DFT results

We ran r2SCAN+U on LaFe2SnO6 [P1] and found that its isochoric heat capacity C_V at T = 50 K is 31 J/(mol K), its isochoric heat capacity C_V at T = 100 K is 83 J/(mol K), its isochoric heat capacity C_V at T = 200 K is 161 J/(mol K), its isochoric heat capacity C_V at T = 298 K is 199 J/(mol K), its isochoric heat capacity C_V at T = 600 K is 235 J/(mol K) and its isochoric heat capacity C_V at T = 1000 K is 244 J/(mol K). When Co7Au2 [P-31m] is calculated with PBEsol+DMFT, the Sommerfeld coefficient γ is 187.92 mJ/(mol K²). We ran PBEsol+DMFT on ordered Zr0.5Ti0.5Te [P-6m2] (periodic 1/1 multilayer) and found that its Sommerfeld coefficient γ is 0.872 mJ/(mol K²). We ran r2SCAN on SrCaPd [Pnma] and found that its formation energy relative to the convex hull is 83 meV atom⁻¹, its cohesive energy per atom is 3.08 eV atom⁻¹, its Fermi-level density of states is 0.57 per eV per atom, its Sommerfeld parameter γ from the bare DOS at E_F is 4.02 mJ/(mol K²) and its crystallographic density D_x is 4.25 g cm⁻³. We ran PBEsol+DMFT on ZrMo3CN3 [P3m1] and found that its Sommerfeld coefficient γ is 7.840 mJ/(mol K²). When VWCoIr [Pmmm] is calculated with r2SCAN, the formation energy relative to the convex hull is 117 meV atom⁻¹, the cohesive energy per atom is 6.31 eV atom⁻¹, the Fermi-level density of states is 0.75 per eV per atom, the Sommerfeld parameter γ from the bare DOS at E_F is 7.12 mJ/(mol K²), the crystallographic density D_x is 15.11 g cm⁻³ and the formation energy E_f calculated with spin–orbit coupling (SOC) is -0.187 eV atom⁻¹. We ran r2SCAN on YRu4P12 [Im-3] and found that its formation energy relative to the convex hull is 50 meV atom⁻¹, its cohesive energy per atom is 4.83 eV atom⁻¹, its Fermi-level density of states is 0.24 per eV per atom, its Sommerfeld parameter γ from the bare DOS at E_F is 9.7 mJ/(mol K²) and its crystallographic density D_x is 5.50 g cm⁻³. We ran r2SCAN on BaY2PdO5 [P4/mbm] and found that its isochoric heat capacity C_V at T = 50 K is 37.8 J/(mol K), its isochoric heat capacity C_V at T = 100 K is 95.4 J/(mol K), its isochoric heat capacity C_V at T = 200 K is 158.4 J/(mol K), its isochoric heat capacity C_V at T = 298 K is 186.3 J/(mol K), its isochoric heat capacity C_V at T = 600 K is 213.3 J/(mol K) and its isochoric heat capacity C_V at T = 1000 K is 220.5 J/(mol K). We ran r2SCAN on zinc silicate-II (Zn2SiO4) and found that its vibrational entropy at 50 K is 8.4 J/(mol K), its vibrational entropy at 100 K is 31.5 J/(mol K), its vibrational entropy at 200 K is 81.9 J/(mol K), its vibrational entropy at 298 K is 126.0 J/(mol K), its vibrational entropy at 600 K is 224.7 J/(mol K) and its vibrational entropy at 1000 K is 307.3 J/(mol K). As measured, Zn2SiO4 (willemite, R-3) has a standard entropy of 31.4 cal/(mol K) (298 K). When YCuO3 [Pm-3m] is calculated with PBEsol+DMFT, the Sommerfeld coefficient γ is 3.150 mJ/(mol K²). When Ba4PbTeBr2 [P2/m] is calculated with r2SCAN+rVV10, the formation energy relative to the convex hull is 53 meV atom⁻¹, the cohesive energy per atom is 3.90 eV atom⁻¹, the Fermi-level density of states is 0.22 per eV per atom, the Sommerfeld parameter γ from the bare DOS at E_F is 4.08 mJ/(mol K²), the crystallographic density D_x is 5.22 g cm⁻³ and the formation energy E_f calculated with spin–orbit coupling (SOC) is -1.724 eV atom⁻¹. We ran r2SCAN on Y6Cu5Ga [Cmmm] and found that its formation energy relative to the convex hull is 32 meV atom⁻¹, its cohesive energy per atom is 4.22 eV atom⁻¹, its Fermi-level density of states is 0.52 per eV per atom, its Sommerfeld parameter γ from the bare DOS at E_F is 14.8 mJ/(mol K²) and its crystallographic density D_x is 6.03 g cm⁻³. We ran PBEsol+DMFT on YRh2P2 [P4/nmm] and found that its Sommerfeld coefficient γ is 6.255 mJ/(mol K²). When Sr2EuTl3 [P4/mmm] is calculated with r2SCAN, the formation energy relative to the convex hull is 2 meV atom⁻¹, the cohesive energy per atom is 2.52 eV atom⁻¹, the Fermi-level density of states is 0.58 per eV per atom, the Sommerfeld parameter γ from the bare DOS at E_F is 8.28 mJ/(mol K²), the crystallographic density D_x is 7.96 g cm⁻³ and the formation energy E_f calculated with spin–orbit coupling (SOC) is -0.575 eV atom⁻¹. We ran r2SCAN+U on Sc2TiVO6 [R3] and found that its vibrational entropy at 50 K is 4 J/(mol K), its vibrational entropy at 100 K is 26 J/(mol K), its vibrational entropy at 200 K is 95 J/(mol K), its vibrational entropy at 298 K is 162 J/(mol K), its vibrational entropy at 600 K is 312 J/(mol K) and its vibrational entropy at 1000 K is 433 J/(mol K). We ran r2SCAN+rVV10 on amorphous Hf83Zr17 oxide (remark: a learned potential made the glass) and found that its vibrational entropy S_vib at 300 K is 2.43 k_B per atom and its phonon zero-point energy is 67.6 meV atom⁻¹. When TiCuGe2 [P4/nmm] is calculated with r2SCAN, the formation energy relative to the convex hull is 21 meV atom⁻¹, the cohesive energy per atom is 4.43 eV atom⁻¹, the Fermi-level density of states is 0.50 per eV per atom, the Sommerfeld parameter γ from the bare DOS at E_F is 4.72 mJ/(mol K²) and the crystallographic density D_x is 7.17 g cm⁻³. When V3CuN [Pm-3m] is calculated with PBEsol+DMFT, the Sommerfeld coefficient γ is 20.470 mJ/(mol K²). We ran r2SCAN+U+rVV10 on SrAg2NiCl8 [P2/m] and found that its formation energy relative to the convex hull is 102 meV atom⁻¹, its Fermi-level density of states is 0.33 per eV per atom, its Sommerfeld parameter γ from the bare DOS at E_F is 9.4 mJ/(mol K²) and its crystallographic density D_x is 3.74 g cm⁻³. When the MgRh3In2 (010) surface [Cmmm] (6.7 Å thin film) is calculated with PBEsol+DMFT, the Sommerfeld coefficient γ is 6.624 mJ/(mol K²). When HfZrTiNiPd3As4 [Pm] is calculated with r2SCAN, the formation energy relative to the convex hull is 17 meV atom⁻¹, the cohesive energy per atom is 4.94 eV atom⁻¹, the Fermi-level density of states is 0.11 per eV per atom, the Sommerfeld parameter γ from the bare DOS at E_F is 2.8 mJ/(mol K²), the crystallographic density D_x is 8.79 g cm⁻³ and the formation energy E_f calculated with spin–orbit coupling (SOC) is -0.830 eV atom⁻¹. When ordered Sn0.25Ge0.5Si0.25 [I-42d] is calculated with r2SCAN, harmonic, at constant volume, the r2SCAN harmonic phonon heat capacity at 298 K is 22.6 J/(mol K). We ran r2SCAN, quasi-harmonic to first order, at constant pressure, with the electrons' part, if any on Hf3BN2 [Cmcm] and found that its C_P (r²SCAN, T = 300 K) is 120.0 J/(mol K). When YSc3O6 [P21/m] is calculated with r2SCAN, the vibrational entropy at 50 K is 5 J/(mol K), the vibrational entropy at 100 K is 29 J/(mol K), the vibrational entropy at 200 K is 101 J/(mol K), the vibrational entropy at 298 K is 169 J/(mol K), the vibrational entropy at 600 K is 320 J/(mol K) and the vibrational entropy at 1000 K is 442 J/(mol K). When Co3TeO8 [R-3m] is calculated with r2SCAN+U+rVV10, the formation energy relative to the convex hull is 144 meV atom⁻¹, the Fermi-level density of states is 0.04 per eV per atom, the Sommerfeld parameter γ from the bare DOS at E_F is 1.1 mJ/(mol K²), the crystallographic density D_x is 5.66 g cm⁻³ and the formation energy E_f calculated with spin–orbit coupling (SOC) is -0.991 eV atom⁻¹. We ran r2SCAN+rVV10 on Ba6Se3I2 [C2/m] and found that its formation energy relative to the convex hull is 37 meV atom⁻¹, its cohesive energy per atom is 4.08 eV atom⁻¹, its Fermi-level density of states is 0.51 per eV per atom, its Sommerfeld parameter γ from the bare DOS at E_F is 13.2 mJ/(mol K²), its crystallographic density D_x is 4.77 g cm⁻³ and its formation energy E_f calculated with spin–orbit coupling (SOC) is -1.863 eV atom⁻¹. We ran r2SCAN on Mn2FePd8 [C2/m] and found that its formation energy relative to the convex hull is 24 meV atom⁻¹, its cohesive energy per atom is 4.29 eV atom⁻¹, its Fermi-level density of states is 0.44 per eV per atom, its Sommerfeld parameter γ from the bare DOS at E_F is 11.3 mJ/(mol K²) and its crystallographic density D_x is 10.44 g cm⁻³. When WMo2S2Te4 [P3m1] (-1% uniaxial deformation along [11-20]) is calculated with PBEsol+DMFT, the Sommerfeld coefficient γ is 1.359 mJ/(mol K²). When TiIrGa [P-62m] is calculated with r2SCAN, the formation energy relative to the convex hull is 0.0 meV atom⁻¹, the cohesive energy per atom is 5.75 eV atom⁻¹, the Fermi-level density of states is 0.14 per eV per atom, the Sommerfeld parameter γ from the bare DOS at E_F is 0.99 mJ/(mol K²), the crystallographic density D_x is 11.44 g cm⁻³ and the formation energy E_f calculated with spin–orbit coupling (SOC) is -0.860 eV atom⁻¹. When CuAl5S8 [F-43m] is calculated with r2SCAN, the vibrational entropy at 50 K is 14 J/(mol K), the vibrational entropy at 100 K is 69 J/(mol K), the vibrational entropy at 200 K is 202 J/(mol K), the vibrational entropy at 298 K is 312 J/(mol K), the vibrational entropy at 600 K is 538 J/(mol K) and the vibrational entropy at 1000 K is 711 J/(mol K). We ran r2SCAN on rock-salt americium phosphide (AmP) and found that its formation energy relative to the convex hull is 0.0 meV atom⁻¹, its cohesive energy per atom is 4.18 eV atom⁻¹, its Fermi-level density of states is 1.26 per eV per atom, its Sommerfeld parameter γ from the bare DOS at E_F is 5.94 mJ/(mol K²), its crystallographic density D_x is 9.42 g cm⁻³ and its formation energy E_f calculated with spin–orbit coupling (SOC) is -1.442 eV atom⁻¹. We ran r2SCAN+rVV10 on PdBiSb [Pmn21] and found that its formation energy relative to the convex hull is 17 meV atom⁻¹, its cohesive energy per atom is 3.53 eV atom⁻¹, its Fermi-level density of states is 0.43 per eV per atom, its Sommerfeld parameter γ from the bare DOS at E_F is 3.06 mJ/(mol K²), its crystallographic density D_x is 9.69 g cm⁻³ and its formation energy E_f calculated with spin–orbit coupling (SOC) is -0.250 eV atom⁻¹.